DFT results

| Compound | Symmetry | Case | Theory | Remark | E_form (EF at midgap) [eV] |
|---|---|---|---|---|---|
| high-temperature WLa2O6 | - | La-site vacancy, site 2a at 0 0.04 0, in the growth that favours it most | r2SCAN with HSE06 band edges | further charges may be stable | 2.15 |
| Y4N2S3 | Pnnm | interstitial S, in the growth that favours it most | r2SCAN with HSE06 band edges | further charges may be stable | 3.02 |